- orthorhombic VMnNiIr (space group Pmmm, #47): DFT (r2SCAN) nearest-neighbour Mn–Ni distance 2.59 Å, nearest-neighbour V–Ir distance 2.59 Å
- monoclinic AcNBr (space group C2/m, #12): r²SCAN+rVV10 shortest N–N bond length 1.44 Å, nearest-neighbour Ac–N distance 2.46 Å, nearest-neighbour Ac–Br distance 3.14 Å
- orthorhombic NaTl2SnBr5 (space group Cmc21, #36): r²SCAN+rVV10 nearest-neighbour Sn–Br distance 2.82 Å, nearest-neighbour Na–Br distance 2.89 Å, nearest-neighbour Tl–Br distance 3.13 Å
- ZrTa4Ir5 (space group P4/mmm): DFT (r2SCAN) nearest-neighbour Ta–Ir distance 2.74 Å, nearest-neighbour Zr–Ir distance 2.90 Å